PBE+U run on monoclinic FeCrSiO5 [#15] finished: largest atomic moment = 3.91 μB, magnetisation = 0.00 T, lead of parallel spins over the best other order = -99 meV per magnetic atom
DFT-r2SCAN run on TlNpO3 [P4/mbm] finished: largest atomic moment = 1.73 μB, magnetisation = 0.29 T, lead of parallel spins over the best other order = 2 meV per magnetic atom
r²SCAN+U run on monoclinic Sr4Sn3VO12 [#14] finished: largest atomic moment = 0.77 μB, magnetisation = 0.00 T, lead of parallel spins over the best other order = -31 meV per magnetic atom
r²SCAN+U run on trigonal Rb2MnBr6 [#164] finished: largest atomic moment = 3.59 μB, magnetisation = 0.00 T, lead of parallel spins over the best other order = -7 meV per magnetic atom
DFT-r2SCAN run on Sc6ReO12 [R-3] finished: largest atomic moment = 0.44 μB, magnetisation = 0.00 T, lead of parallel spins over the best other order = 0.0 meV per magnetic atom
DFT-r2SCAN run on monoclinic Na2NiF4 [#14] finished: largest atomic moment = 1.69 μB, magnetisation = 0.00 T, lead of parallel spins over the best other order = -44 meV per magnetic atom
DFT-r2SCAN run on tetragonal SrNi3Cd5 [#107] (remark: the magnetic order is undecided) finished: largest atomic moment = 0.08 μB, magnetisation = 0.01 T, size of the spin polarisation at Fermi level = 6 %, lead of parallel spins over the best other order = 0.2 meV per magnetic atom
r²SCAN+U+rVV10 run on rhombohedral CoThI6 [#148] finished: largest atomic moment = 2.65 μB, magnetisation = 0.00 T, lead of parallel spins over the best other order = -1 meV per magnetic atom
DFT-r2SCAN run on hexagonal Co4NiIr [#174] finished: largest atomic moment = 2.00 μB, magnetisation = 1.49 T, size of the spin polarisation at Fermi level = 63 %, lead of parallel spins over the best other order = 115 meV per magnetic atom
r²SCAN+rVV10 run on tetragonal UMnAsN [#129] (remark: the magnetic order is undecided) finished: largest atomic moment = 3.68 μB, magnetisation = 0.00 T, size of the spin polarisation at Fermi level = 0.0 %, lead of parallel spins over the best other order = -115 meV per magnetic atom
DFT-r2SCAN run on AgSeO3 [Pnma] finished: largest atomic moment = 0.44 μB, magnetisation = 0.17 T, lead of parallel spins over the best other order = 8 meV per magnetic atom
r²SCAN+U run on Cs2Mn2O(AsO4)2 [R-3m] finished: largest atomic moment = 3.13 μB, magnetisation = 0.00 T, lead of parallel spins over the best other order = -83 meV per magnetic atom
DFT-r2SCAN run on orthorhombic Cu2OF2 [#72] finished: largest atomic moment = 0.63 μB, magnetisation = 0.00 T, lead of parallel spins over the best other order = -48 meV per magnetic atom
r²SCAN+rVV10 run on NiFeSe2 [Pmma] finished: largest atomic moment = 3.25 μB, magnetisation = 0.00 T, lead of parallel spins over the best other order = -25.9 meV per magnetic atom
DFT-r2SCAN run on URh2Be2 [P4/nmm] finished: largest atomic moment = 2.15 μB, magnetisation = 0.00 T, size of the spin polarisation at Fermi level = 0.0 %, lead of parallel spins over the best other order = -11 meV per magnetic atom
r²SCAN+U run on orthorhombic Li3MnO3F [#47] finished: largest atomic moment = 2.60 μB, magnetisation = 0.00 T, lead of parallel spins over the best other order = -40.9 meV per magnetic atom
DFT-r2SCAN run on hexagonal EuPt5H3 [#183] (remark: the magnetic order is undecided) finished: largest atomic moment = 6.70 μB, magnetisation = 0.00 T, size of the spin polarisation at Fermi level = 0.0 %, lead of parallel spins over the best other order = -3 meV per magnetic atom
DFT-r2SCAN run on LiGdCuI5 [I-4] finished: largest atomic moment = 7.01 μB, magnetisation = 0.00 T, lead of parallel spins over the best other order = -2 meV per magnetic atom
DFT-PBE run on orthorhombic Cs4Ni3Cr3S8 [#35] finished: largest atomic moment = 2.89 μB, magnetisation = 0.00 T, lead of parallel spins over the best other order = -185.3 meV per magnetic atom
r²SCAN+rVV10 run on orthorhombic RuOCl2 [#71] finished: largest atomic moment = 0.56 μB, magnetisation = 0.00 T
DFT-PBE run on trigonal NiMnTeO6 [#149] finished: largest atomic moment = 2.31 μB, magnetisation = 0.00 T, lead of parallel spins over the best other order = -29 meV per magnetic atom
DFT-r2SCAN run on NiAs-type manganese selenide [#194] finished: largest atomic moment = 4.33 μB, magnetisation = 0.00 T, lead of parallel spins over the best other order = -179 meV per magnetic atom
r²SCAN+U run on tetragonal NaV2F6 [#102] finished: largest atomic moment = 2.11 μB, magnetisation = 0.52 T, lead of parallel spins over the best other order = 11.1 meV per magnetic atom
DFT-r2SCAN run on hexagonal GdRh3Si2 [#191] finished: largest atomic moment = 7.08 μB, magnetisation = 0.86 T, size of the spin polarisation at Fermi level = 2 %, lead of parallel spins over the best other order = 5 meV per magnetic atom